Computed values

We ran r²SCAN+U on trigonal Ba3Mn2ScO9 [P-3m1] and found that its energy above the convex hull is 63 meV atom⁻¹, its Fermi-level density of states is 0.30 per eV per atom, its bare Sommerfeld coefficient is 10.8 mJ/(mol K²) and its crystal density is 6.17 g cm⁻³.
We ran r²SCAN on tetragonal Y5ZrZn4 [P4/mmm] and found that its energy above the convex hull is 40 meV atom⁻¹, its cohesive energy is 3.49 eV/atom, its Fermi-level density of states is 0.91 per eV per atom, its bare Sommerfeld coefficient is 21.4 mJ/(mol K²) and its crystal density is 5.57 g cm⁻³.
When Ca3Al5 [P63/mmc] is calculated with r²SCAN, the energy above the convex hull is 25 meV atom⁻¹, the cohesive energy is 3.35 eV/atom, the Fermi-level density of states is 0.31 per eV per atom, the bare Sommerfeld coefficient is 5.92 mJ/(mol K²) and the crystal density is 2.26 g cm⁻³.
When orthorhombic Mg3ZnSn3 [Cmmm] is calculated with r²SCAN, the energy above the convex hull is 151 meV atom⁻¹, the cohesive energy is 2.36 eV/atom, the Fermi-level density of states is 0.37 per eV per atom, the bare Sommerfeld coefficient is 6.09 mJ/(mol K²), the crystal density is 5.02 g cm⁻³ and the heat of formation with spin-orbit effects included is -0.023 eV/atom.
We ran r²SCAN on monoclinic Ba2PtRhO6 [C2/m] and found that its energy above the convex hull is 49 meV atom⁻¹, its cohesive energy is 4.98 eV/atom, its Fermi-level density of states is 0.34 per eV per atom, its bare Sommerfeld coefficient is 8.0 mJ/(mol K²), its crystal density is 7.97 g cm⁻³ and its heat of formation with spin-orbit effects included is -1.765 eV/atom.
We ran r²SCAN on Y2Zr2N3 [C2/m] and found that its energy above the convex hull is 42 meV atom⁻¹, its cohesive energy is 6.53 eV/atom, its Fermi-level density of states is 0.33 per eV per atom, its bare Sommerfeld coefficient is 5.53 mJ/(mol K²) and its crystal density is 6.16 g cm⁻³.
We ran r²SCAN on tetragonal LaMg2Ag2 [I4/mmm] and found that its energy above the convex hull is 19 meV atom⁻¹, its cohesive energy is 2.85 eV/atom, its Fermi-level density of states is 0.73 per eV per atom, its bare Sommerfeld coefficient is 8.60 mJ/(mol K²) and its crystal density is 5.60 g cm⁻³.
When rhombohedral AgZn4Al2 [R-3m] is calculated with r²SCAN, the energy above the convex hull is 121 meV atom⁻¹, the cohesive energy is 2.18 eV/atom, the Fermi-level density of states is 0.30 per eV per atom, the bare Sommerfeld coefficient is 4.90 mJ/(mol K²) and the crystal density is 6.30 g cm⁻³.
When monoclinic BaZn3Ge2 [C2/m] is calculated with r²SCAN, the energy above the convex hull is 78 meV atom⁻¹, the cohesive energy is 2.67 eV/atom, the Fermi-level density of states is 0.20 per eV per atom, the bare Sommerfeld coefficient is 2.76 mJ/(mol K²) and the crystal density is 6.32 g cm⁻³.
When trigonal SrCaZn2Ga2 [P-3m1] is calculated with r²SCAN, the energy above the convex hull is 0.0 meV atom⁻¹, the cohesive energy is 2.54 eV/atom, the Fermi-level density of states is 0.29 per eV per atom, the bare Sommerfeld coefficient is 4.14 mJ/(mol K²) and the crystal density is 4.87 g cm⁻³.
We ran r²SCAN on monoclinic Ti6GaAl5 [P2/m] and found that its energy above the convex hull is 3 meV atom⁻¹, its cohesive energy is 4.54 eV/atom, its Fermi-level density of states is 0.58 per eV per atom, its bare Sommerfeld coefficient is 16.4 mJ/(mol K²) and its crystal density is 4.25 g cm⁻³.
We ran r²SCAN on NiPd2Au [R-3m] and found that its energy above the convex hull is 41 meV atom⁻¹, its cohesive energy is 4.09 eV/atom, its Fermi-level density of states is 0.51 per eV per atom, its bare Sommerfeld coefficient is 4.80 mJ/(mol K²), its crystal density is 13.14 g cm⁻³ and its heat of formation with spin-orbit effects included is -0.025 eV/atom.